DFT results

crystal	symmetry	system	theory	remark	result
SrP2	P21/c, #14	C dopant on a P site (C_P), 4e site, x = 0.16, y = 0.69, z = 0.33, in the growth limit that most favours the defect	r2SCAN with HSE06 band edges	-	formation energy ΔEf with the Fermi level at the center of the bandgap 2.28 eV
Ni4YGe	Cccm, #66	(110)-oriented surface	RPBE	-	DFT-RPBE adsorption energy Ead of molecularly adsorbed N2 -0.89 eV
Zn3CaO4	Cm, #8	-	DFT (r2SCAN)	-	wavenumber ν̃ of the most intense IR line 344 1/cm; intensity of the strongest infrared line 954 km/mol; total infrared absorption intensity 4221 km/mol; wavenumber of the highest-lying longitudinal polar phonon 591 1/cm
amorphous Si56Ca44 oxynitride with 31% N	-	-	r2SCAN+rVV10	a learned potential made the glass	density (d) 2.928 g cm⁻³; Young's modulus E 104.193 GPa; mean number of nearest neighbours around a cation 4.973; average bond distance 2.087 Å; ΔEf -2.577 eV atom⁻¹
Bi2ZnNaRb2	Ibam, #72	-	r2SCAN+rVV10	-	magnitude of CQ(Na) 2.20 MHz; max. NQR freq. (Na) 1.10 MHz; electric field gradient (EFG) Vzz at zinc nuclei 0.82 ×10²¹ V/m²; η of the EFG at Zn 0.41; magnitude of CQ(Zn) 2.41 MHz; max. NQR freq. (Zn) 0.701 MHz
CoSrAsO6	P312, #149	-	r2SCAN+U	-	Co 3d orbital occupancy per atom 6.8; barycentre of the filled part of the Co 3d band referenced to the valence band edge Ev -4.29 eV; As 4s orbital occupancy per atom 0.6; barycentre of the filled part of the As 4s band referenced to the valence band edge Ev -8.80 eV; As 4p orbital occupancy per atom 1.1; barycentre of the filled part of the As 4p band referenced to the valence band edge Ev -5.04 eV
PuSc2K3S6	C2/m, #12	-	DFT (r2SCAN)	-	Sc–S nearest-neighbor distance 2.63 Å; Pu–S nearest-neighbor distance 2.78 Å; K–S nearest-neighbor distance 3.09 Å
ZnCaBaAs2	Cmc21, #36	at a temperature of 300 K	r2SCAN+rVV10	-	lattice heat conductivity 2.3 W m-1 K-1; isotopically pure κph 2.3 W m-1 K-1; phonon thermal conductivity for a grain size of 100 nm 1.6 W m-1 K-1; phonon thermal diffusivity 1.5 mm²/s; heat capacity at constant volume (Cv) 1.51 MJ/(m³ K); heat-capacity-weighted mean anharmonic linewidth relative to frequency (%) 1.8
Y3Ag2In	P4/mmm	(110) surface, 7.6 Å film	r2SCAN+SOC	doubtful: it includes the strain energy of another functional's geometry	surface energy per unit area 1.07 J/m^2
LaAs2	P21/c, #14	(102)-oriented surface, outermost layer LaAs2, subsurface LaAs2, from the bulk band edges	r2SCAN+rVV10	-	surface ionization potential 3.61 eV
Mn2Ta4N	Fd-3m, #227	-	DFT (r2SCAN)	-	Ta–N nearest-neighbor distance 2.19 Å; Ta–Mn nearest-neighbor distance 2.53 Å
amorphous Co82Nb11Y7	-	-	DFT (r2SCAN)	a learned potential made the glass	density (d) 8.367 g cm⁻³; ΔEf 0.066 eV atom⁻¹